First-principles data

Formula & Symmetry & Theory & Result & measured \\
\hline
Y₂OS & P4/nmm & r2SCAN & hull distance 90 meV/atom; cohesive energy (E_coh) 6.19 eV/atom; N(EF) 0.14 per eV per atom; bare Sommerfeld coefficient 1.28 mJ/(mol K²); density 4.55 g cm⁻³ & - \\
ZrAu & P4/nmm & r2SCAN & hull distance 0.0 meV/atom; cohesive energy (E_coh) 5.16 eV/atom; N(EF) 0.52 per eV per atom; bare Sommerfeld coefficient 2.44 mJ/(mol K²); density 12.01 g cm⁻³; heat of formation with spin-orbit effects included -0.621 eV/atom & - \\
Sc₂Zn & Cmcm & r2SCAN & hull distance 44 meV/atom; cohesive energy (E_coh) 3.43 eV/atom; N(EF) 1.03 per eV per atom; bare Sommerfeld coefficient 7.29 mJ/(mol K²); density 4.20 g cm⁻³ & - \\
La₄MgGa & Pm & r2SCAN & hull distance 84 meV/atom; cohesive energy (E_coh) 3.59 eV/atom; N(EF) 0.89 per eV per atom; bare Sommerfeld coefficient 12.54 mJ/(mol K²); density 5.93 g cm⁻³ & - \\
rammelsbergite (nickel diarsenide) (NiAs2) & - & r2SCAN & hull distance 0.0 meV/atom; cohesive energy (E_coh) 3.74 eV/atom; N(EF) 0.39 per eV per atom; bare Sommerfeld coefficient 2.76 mJ/(mol K²); density 7.10 g cm⁻³ & density 7.1 g/cm³ (rammelsbergite, specific gravity) \\
Ti2Pt3Ga & P2/m & r2SCAN & hull distance 79 meV/atom; cohesive energy (E_coh) 5.75 eV/atom; N(EF) 0.30 per eV per atom; bare Sommerfeld coefficient 4.26 mJ/(mol K²); density 13.69 g cm⁻³; heat of formation with spin-orbit effects included -0.859 eV/atom & - \\
NbRh₃Ga₂ & P4/mmm & r2SCAN & hull distance 13 meV/atom; cohesive energy (E_coh) 5.43 eV/atom; N(EF) 0.32 per eV per atom; bare Sommerfeld coefficient 4.56 mJ/(mol K²); density 10.54 g cm⁻³ & - \\
PdPt₂Cu₉ & P4/mmm & r2SCAN & hull distance 2 meV/atom; cohesive energy (E_coh) 4.35 eV/atom; N(EF) 0.38 per eV per atom; bare Sommerfeld coefficient 10.8 mJ/(mol K²); density 11.86 g cm⁻³; heat of formation with spin-orbit effects included -0.131 eV/atom & - \\
FeNi₄Pt₄ & I4/mmm & r2SCAN & hull distance 68 meV/atom; cohesive energy (E_coh) 5.24 eV/atom; N(EF) 0.67 per eV per atom; bare Sommerfeld coefficient 14.22 mJ/(mol K²); density 15.08 g cm⁻³; heat of formation with spin-orbit effects included -0.126 eV/atom & - \\
SrNiPu₂N₄ & Cmcm & r2SCAN & hull distance 0.0 meV/atom; cohesive energy (E_coh) 5.13 eV/atom; N(EF) 0.36 per eV per atom; bare Sommerfeld coefficient 6.80 mJ/(mol K²); density 9.90 g cm⁻³; heat of formation with spin-orbit effects included -1.170 eV/atom & - \\
RhB (rhodium monoboride) & Pnma & r2SCAN & hull distance 71 meV/atom; cohesive energy (E_coh) 6.18 eV/atom; N(EF) 0.10 per eV per atom; bare Sommerfeld coefficient 0.46 mJ/(mol K²); density 9.77 g cm⁻³ & - \\
HfFeC & P-62m & r2SCAN & hull distance 445 meV/atom; cohesive energy (E_coh) 6.49 eV/atom; N(EF) 0.30 per eV per atom; bare Sommerfeld coefficient 2.13 mJ/(mol K²); density 12.21 g cm⁻³; heat of formation with spin-orbit effects included -0.281 eV/atom & - \\
MgAg₃Zn₃ & P6₃/m & r2SCAN & hull distance 18 meV/atom; cohesive energy (E_coh) 2.19 eV/atom; N(EF) 0.26 per eV per atom; bare Sommerfeld coefficient 4.20 mJ/(mol K²); density 8.09 g cm⁻³ & - \\
Chevrel-phase BaMo₆S₈ & - & r2SCAN & hull distance 0.0 meV/atom; cohesive energy (E_coh) 5.03 eV/atom; N(EF) 0.22 per eV per atom; bare Sommerfeld coefficient 8.0 mJ/(mol K²); density 5.34 g cm⁻³ & - \\
Mg₅PdIn₂ & I4/mmm & r2SCAN & hull distance 77 meV/atom; cohesive energy (E_coh) 2.41 eV/atom; N(EF) 0.35 per eV per atom; bare Sommerfeld coefficient 6.56 mJ/(mol K²); density 4.66 g cm⁻³ & - \\
Ca₂ScHfAs₄ & P2/m & r2SCAN & hull distance 40 meV/atom; cohesive energy (E_coh) 4.61 eV/atom; N(EF) 0.28 per eV per atom; bare Sommerfeld coefficient 5.20 mJ/(mol K²); density 5.44 g cm⁻³; heat of formation with spin-orbit effects included -1.361 eV/atom & - \\
KSn₂Br₆ & C2/m & r2SCAN+rVV10 & hull distance 87 meV/atom; cohesive energy (E_coh) 2.87 eV/atom; N(EF) 0.13 per eV per atom; bare Sommerfeld coefficient 2.79 mJ/(mol K²); density 3.91 g cm⁻³; heat of formation with spin-orbit effects included -1.005 eV/atom & - \\
Zr₂TiNi₂Pd₂As₄ & Pm & r2SCAN & hull distance 44 meV/atom; cohesive energy (E_coh) 4.92 eV/atom; N(EF) 0.20 per eV per atom; bare Sommerfeld coefficient 5.3 mJ/(mol K²); density 7.82 g cm⁻³ & - \\
SrNb₂F₁₁ & Ibam & r2SCAN & hull distance 29 meV/atom; cohesive energy (E_coh) 5.27 eV/atom; N(EF) 0.09 per eV per atom; bare Sommerfeld coefficient 2.9 mJ/(mol K²); density 3.73 g cm⁻³ & - \\
PdPtZn₂ & P4/mmm & r2SCAN & hull distance 7 meV/atom; cohesive energy (E_coh) 3.80 eV/atom; N(EF) 0.21 per eV per atom; bare Sommerfeld coefficient 1.96 mJ/(mol K²); density 12.79 g cm⁻³; heat of formation with spin-orbit effects included -0.600 eV/atom & - \\
Fr₂Te₂Se₃ & C2/m & r2SCAN+rVV10 & hull distance 45 meV/atom; N(EF) 0.07 per eV per atom; bare Sommerfeld coefficient 1.19 mJ/(mol K²); density 5.90 g cm⁻³; heat of formation with spin-orbit effects included -0.673 eV/atom & - \\
K4Sc3US8 & R-3m & r2SCAN & hull distance 18 meV/atom; cohesive energy (E_coh) 4.75 eV/atom; N(EF) 0.08 per eV per atom; bare Sommerfeld coefficient 3.2 mJ/(mol K²); density 3.39 g cm⁻³; heat of formation with spin-orbit effects included -1.956 eV/atom & - \\
NaCl-type cerium arsenide (CeAs) & - & r2SCAN+rVV10 & hull distance 0.0 meV/atom; cohesive energy (E_coh) 5.42 eV/atom; N(EF) 0.92 per eV per atom; bare Sommerfeld coefficient 4.32 mJ/(mol K²); density 6.44 g cm⁻³ & cohesive energy 247 kcal/mol (six-coordinate structure) \\
GdNi7O12 & Im-3 & r2SCAN+U & hull distance 64 meV/atom; N(EF) 0.16 per eV per atom; bare Sommerfeld coefficient 7.4 mJ/(mol K²); density 6.75 g cm⁻³ & - \\